Ba₅Zn₆ [Cmmm]
functional: r²SCAN, intrinsic part, bands filled at 300 K
spin Hall conductivity in r2SCAN with the spin along its own flow: 200 ħ/e S/cm
spin Hall conductivity in r2SCAN: 269 ħ/e S/cm